Simulation summary

formula	space group	functional	remark	result
WCrRu<sub>2</sub>N<sub>4</sub>	P3m1	GGA-PBEsol	not the ground state	cell volume 77.06 Å³; number of formula units Z 1; volume per atom 9.633 Å³
PtIr2NiSi4	Pm	GGA-PBE	-	cell volume (Z = 1) 114.4 Å³
EuGeSi	I4<sub>1</sub>md	r²SCAN	-	cell volume 266.2 Å³; number of formula units Z 4
Zr<sub>4</sub>Nb<sub>4</sub>Si<sub>8</sub>Sb<sub>4</sub>Se<sub>3</sub>S	P4mm	r²SCAN	-	cell volume 448.8 Å³; number of formula units Z 1
LaRhO<sub>3</sub>	Pnma	HSE	-	cell volume (Z = 4) 247.2 Å³
Hf<sub>4</sub>ZrC<sub>4</sub>N	R3m	LAK	-	cell volume (hexagonal axes, 30 atoms) 379.1 Å³; volume per atom 12.64 Å³
La<sub>4</sub>AlSbSe<sub>2</sub>	P2/m	MACE-MPA-0 (machine-learned potential)	-	cell volume (Z = 1) 250.5 Å³; volume per atom 31.31 Å³
ScV<sub>3</sub>O<sub>9</sub>	P2<sub>1</sub>/m	r2SCAN+rVV10	-	cell volume 259.7 Å³; number of atoms in the cell 26; volume per atom 9.990 Å³
CuSnP2	I-42d	GGA-PBE	-	cell volume (Z = 4) 345.7 Å³
Lu4W3Mo3O24	P21212	r²SCAN	-	cell volume (68 atoms) 1364 Å³
NaAu	Cmcm	r²SCAN	-	cell volume (Z = 4) 184.1 Å³; volume per atom 23.01 Å³
Zr<sub>2</sub>CoNi	Fm-3m	r²SCAN	-	cell volume 263.0 Å³; number of formula units Z 4
Mg<sub>4</sub>SSe<sub>3</sub>	I-42m	HSE	-	cell volume (16 atoms) 404.4 Å³
Ni2TiO4	Fd-3m	GGA-PBEsol	-	cell volume (56 atoms) 565.0 Å³
Mo<sub>2</sub>WSi<sub>3</sub>C<sub>6</sub>	P3m1	r²SCAN	-	cell volume 138.3 Å³; number of atoms in the cell 12; volume per atom 11.52 Å³
W2MoCo3	Pmm2	GGA-PBEsol	-	cell volume 76.95 Å³; number of formula units Z 1
BaPtAs2O5	Pnma	r²SCAN	-	cell volume (Z = 4) 618.1 Å³
VO(SO<sub>4</sub>)·6H<sub>2</sub>O	P-1	r2SCAN+U+rVV10	-	cell volume (Z = 2) 432.0 Å³
CsBaScBr<sub>6</sub>	P-31c	r2SCAN+rVV10	-	cell volume (Z = 2) 737.5 Å³
KGeSb	P6<sub>3</sub>mc	MACE-MPA-0 (machine-learned potential)	-	cell volume 192.6 Å³; number of formula units Z 2; volume per atom 32.10 Å³
RbCl<sub>5</sub>	I4/mmm	r2SCAN+rVV10	-	cell volume 374.6 Å³; number of formula units Z 2
SnGeS<sub>4</sub>	P2/m	PBE+D3(BJ)	-	cell volume 125.5 Å³; number of formula units Z 1
Ga<sub>3</sub>BNAs<sub>3</sub>	Amm2	r²SCAN	-	cell volume 276.5 Å³; number of atoms in the cell 16
Sn2CdO2Cl2	C2/m	DFT-LDA	-	cell volume (Z = 2) 276.5 Å³